Compound  Symmetry  Case  Theory  Remark  Result
ordered Al₀.₅In₀.₅O  I4mm  +2% uniaxial strain along [110]  DFT-r2SCAN  -  lowest zone-center optical phonon frequency (negative if imaginary) 202.8 cm-1; direction-averaged optical dielectric constant 4.433; orientationally averaged refractive index in the long-wavelength limit 2.106
BaAlSb₂O₈  P3̄m1  -  DFT-r2SCAN  -  lowest zone-center optical phonon frequency (negative if imaginary) -77.01 cm-1
BaCrNiAs2  I-4m2  -  DFT-r2SCAN  doubtful  lowest zone-center optical phonon frequency (negative if imaginary) 83.35 cm-1
intermetallic Hf₂NbRh₆Zn₃  Immm  -  DFT-r2SCAN  -  lowest zone-center optical phonon frequency (negative if imaginary) 81.14 cm-1
GaIn₄As₃P₂  R3m  at 2 GPa  PET-OMat-S (machine-learned potential)  -  lowest zone-center optical phonon frequency (negative if imaginary) 32.13 cm-1
ZnGaPO  Pca2₁  -  DFT-PBEsol  -  lowest zone-center optical phonon frequency (negative if imaginary) 79.08 cm-1
SrCaPb2TeS3  Pm  on the lattice of SrCaSn2TeS3  DFT-r2SCAN  -  lowest zone-center optical phonon frequency (negative if imaginary) 33.72 cm-1; direction-averaged optical dielectric constant 7.002; orientationally averaged refractive index in the long-wavelength limit 2.646
HgZn₄SSe₄  I4̄m2  -  DFT-HSE06  -  lowest zone-center optical phonon frequency (negative if imaginary) 28.37 cm-1
intermetallic Hg₃PtSn₈  Pm3̄m  -  DFT-r2SCAN  -  lowest zone-center optical phonon frequency (negative if imaginary) 25.85 cm-1
CsRb₂Au₃P₂ (cesium rubidium gold phosphide)  R3̄m  -  DFT-r2SCAN  -  lowest zone-center optical phonon frequency (negative if imaginary) 39.03 cm-1; direction-averaged optical dielectric constant 6.487; orientationally averaged refractive index in the long-wavelength limit 2.547
ZrSnPt₃Se₁₀ (zirconium tin platinum selenide)  P3m1  at 1.5 GPa  r2SCAN+D3(BJ)  -  lowest zone-center optical phonon frequency (negative if imaginary) 20.68 cm-1
NaAgS  Cmme  -  DFT-r2SCAN  -  lowest zone-center optical phonon frequency (negative if imaginary) 44.83 cm-1
intermetallic La₃In₂Ga  P3̄m1  -  DFT-r2SCAN  -  lowest zone-center optical phonon frequency (negative if imaginary) 59.34 cm-1
ScSbSe  P4/nmm  -  MACE-MPA-0 (machine-learned potential)  -  lowest zone-center optical phonon frequency (negative if imaginary) 54.05 cm-1
Rb4SiCN4  C2/m  -  DFT-PBEsol  -  lowest zone-center optical phonon frequency (negative if imaginary) 47.88 cm-1
intermetallic TiNbMoZn  P4mm  -3% uniaxial strain along [001], other dimensions held  DFT-PBEsol  -  lowest zone-center optical phonon frequency (negative if imaginary) 157.7 cm-1